Computed values

In4Te4SeS in Pc | r2SCAN+rVV10, averaged at 300 K | ⟨m_h*⟩ 0.73 m_0
orthorhombic PbSnI4 in #25 | a calculation of effective masses (r2SCAN on HSE06+D3's structure, without spin-orbit coupling) | ⟨m_h*⟩ 0.54 m_0 | m*_DOS,e 0.75 m_0 | lightest principal electron mass 0.08 m_0 | m*_e along the heaviest axis 7.42 m_0 | vertical energy gap from the conduction band edge to the next band up 0.31 eV | hole DOS mass 0.89 m_0
orthorhombic LiAgO in #67 | r2SCAN, averaged at 300 K | ⟨m_h*⟩ 0.78 m_0
trigonal Sb2Te3 in #164 | r2SCAN, averaged at 300 K | ⟨m_h*⟩ 0.14 m_0 [measured: Sb2Te3 (trigonal, R-3m): hole mass = 0.34 m_e (density-of-states)]
FeRuP8 in C2 | r2SCAN, averaged at 300 K | ⟨m_h*⟩ 0.571 m_0
tetragonal AgCuI2 in #122 | r2SCAN+D4, averaged at 300 K | ⟨m_h*⟩ 0.96 m_0
hexagonal InTe in #194 | a calculation of effective masses (r2SCAN on HSE06's structure, without spin-orbit coupling) | ⟨m_h*⟩ 0.392 m_0 | m*_DOS,e 0.181 m_0 | lightest principal electron mass 0.172 m_0 | m*_e along the heaviest axis 0.197 m_0 | vertical energy gap from the conduction band edge to the next band up 0.69 eV | hole DOS mass 0.715 m_0 [measured: InTe (tetragonal, I4/mcm): hole mass = 0.26 m_e, electron mass = 0.09 m_e]
orthorhombic PbLuCuSe3 in #63 | a calculation of effective masses (r2SCAN on HSE06's structure, without spin-orbit coupling) | ⟨m_h*⟩ 0.89 m_0 | m*_DOS,e 2.03 m_0 | lightest principal electron mass 0.42 m_0 | m*_e along the heaviest axis 0.73 m_0 | vertical energy gap from the conduction band edge to the next band up 0.85 eV | hole DOS mass 1.28 m_0
monoclinic CaPbBr4 in #14 | r2SCAN, averaged at 300 K | ⟨m_h*⟩ 0.90 m_0
tetragonal SrBe2N2 in #140 | r2SCAN, averaged at 300 K | ⟨m_h*⟩ 2.39 m_0
Cu2CdSiSe4 in I-4 | r2SCAN, averaged at 300 K | ⟨m_h*⟩ 1.00 m_0
monoclinic LiReO4 in #13 | r2SCAN, averaged at 300 K | ⟨m_h*⟩ 3.34 m_0
rhombohedral CaSnSe2 in #166 | a calculation of effective masses (r2SCAN on HSE06's structure, without spin-orbit coupling) | ⟨m_h*⟩ 0.32 m_0 | m*_DOS,e 0.28 m_0 | lightest principal electron mass 0.21 m_0 | m*_e along the heaviest axis 0.68 m_0 | vertical energy gap from the conduction band edge to the next band up 1.01 eV | hole DOS mass 0.30 m_0
rhombohedral SrSiN2 in #166 | r2SCAN, averaged at 300 K | ⟨m_h*⟩ 0.46 m_0
PbCl2-type ThS2 in Pnma | a calculation of effective masses (r2SCAN on HSE06's structure, without spin-orbit coupling) | ⟨m_h*⟩ 0.68 m_0 | m*_DOS,e 0.78 m_0 | lightest principal electron mass 0.65 m_0 | m*_e along the heaviest axis 1.08 m_0 | vertical energy gap from the conduction band edge to the next band up 0.86 eV | hole density-of-states effective mass (r2SCAN) 0.72 m_0
orthorhombic BaSr2SiO in #74 | r2SCAN, averaged at 300 K | ⟨m_h*⟩ 0.36 m_0
rhombohedral Ba2ThSnO6 in #148 | r2SCAN, averaged at 300 K | ⟨m_h*⟩ 1.58 m_0
rhombohedral Ta2Mo2O11 in #166 | r2SCAN+rVV10, averaged at 300 K | ⟨m_h*⟩ 3.42 m_0
rhombohedral Na2SnTeO6 in #148 | a calculation of effective masses (r2SCAN on HSE06's structure, without spin-orbit coupling) | ⟨m_h*⟩ 3.05 m_0 | m*_DOS,e 0.47 m_0 | lightest principal electron mass 0.38 m_0 | m*_e along the heaviest axis 0.53 m_0 | vertical energy gap from the conduction band edge to the next band up 5.00 eV | hole DOS mass 5.78 m_0
trigonal Mn2Ga2S5 in #164 | r2SCAN, averaged at 300 K | ⟨m_h*⟩ 1.04 m_0
trigonal Bi2Cd2S3I4 in #164 | r2SCAN+D4, averaged at 300 K | ⟨m_h*⟩ 2.06 m_0
Mg2ScO2N in I4/mmm | r2SCAN, averaged at 300 K | ⟨m_h*⟩ 0.38 m_0
tetragonal CuAlSn2P4 in #82 | a calculation of effective masses (r2SCAN on HSE06's structure, without spin-orbit coupling) | ⟨m_h*⟩ 0.42 m_0 | m*_DOS,e 0.47 m_0 | lightest principal electron mass 0.24 m_0 | m*_e along the heaviest axis 0.34 m_0 | vertical energy gap from the conduction band edge to the next band up 0.25 eV | hole DOS mass 1.06 m_0
cubic Pb2La2O7 in #227 | r2SCAN, averaged at 300 K | ⟨m_h*⟩ 2.12 m_0